monoclinic CuNCO (Cm), +2.4% uniaxial strain along [010] / HSE06 hybrid DFT / calculated direct band gap 4.360 eV
CaScNi10 (Pmmm) / r2SCAN meta-GGA / formation energy per atom -0.17 eV per atom